We ran r²SCAN on Cs2HfSe2S in Cmcm and found that its density is 4.79 g/cm³ and its cohesive energy is 4.27 eV/atom.

When Ca4HfN4 in P-1 is calculated with GGA-PBE, the density is 4.28 g/cm³, the energy above competing phases is -21 meV/atom and the cohesive energy is 5.05 eV/atom.

When Al2ScInN4 in R-3m is calculated with PET-MAD-S 1.6 (machine-learned potential), the lowest optical phonon at the zone centre (negative if imaginary) is 124.4 cm⁻¹, the mean lattice thermal conductivity at 300 K is 11.70 W/(m K), the lattice thermal conductivity across the c axis at 300 K is 12.82 W/(m K), the lattice thermal conductivity along the c axis at 300 K is 9.449 W/(m K) and the mean lattice thermal conductivity at 300 K with a single isotope of each element is 11.71 W/(m K).

We ran r2SCAN+rVV10 on AgInP2Se6 in P-31c (gap: G0W0, wavelength: 475, thickness: 500) and found that its calculated Kane energy of the transition across the least direct gap is 0.00 eV.

We ran r²SCAN on Mn2VS3 in P63/mcm and found that its largest altermagnetic splitting is 0.60 eV, its mean altermagnetic splitting is 0.047 eV and its lead of the best altermagnetic order over the best other is 23.7 meV per magnetic atom.

When TaBO4 in Pmmn is calculated with HSE, the energy of formation is -2.69 eV per atom.

We ran GGA-PBEsol on Ba2IrPt2 in Cmce and found that its density is 11.76 g/cm³ and its states at Fermi level is 0.87 per eV per atom.

When LaBr4O2(ClO2) in P1 is calculated with HSE, the calculated band gap is 2.33 eV.

We ran r²SCAN on Ca(OH)2·5H2O in P1 and found that its volume is 7.3 Å³ per atom.

We ran G₀W₀@r2SCAN on RbScS2 in R-3m (start: r²SCAN) and found that its least direct gap by G0W0 from r2SCAN is 4.38 eV and its excess of the least direct gap over the band gap by G0W0 from r2SCAN is 0.92 eV.

When CaRuO3 in Pnma is calculated with r²SCAN, the density is 5.54 g/cm³, the cohesive energy is 5.46 eV/atom and the states at Fermi level is 0.369 per eV per atom.

We ran PBEsol+DMFT at 600 K with U = 4.2 eV, paramagnetic on YTi6Cl16 in P-3m1 (u: 4.2, double counting: following, kelvin: 600) and found that its paramagnet's gap by DMFT is 0.0 eV, its mass enhancement by DMFT is 1.8, its electronic heat capacity coefficient γ by DMFT, per formula unit is 103.0 mJ/(mol K²), its paramagnet's largest lasting local moment along one axis by DMFT is 0.5 μB and its largest instantaneous local moment along one axis by DMFT is 1.57 μB.

We ran r2SCAN+rVV10 on ordered B2Se1.5S1.5 in P63/m and found that its volume is 23.0 Å³ per atom.

When KICl in I4/mmm is calculated with r2SCAN+rVV10, the density is 3.10 g/cm³ and the cohesive energy is 2.72 eV/atom.

When Rb2VO2(AsO4) in P-1 is calculated with r²SCAN, the bulk modulus is 19 GPa.

When Fe2CoBeSi2 in I4/mmm is calculated with r²SCAN, the shear modulus is 165 GPa and the Young's modulus is 408 GPa.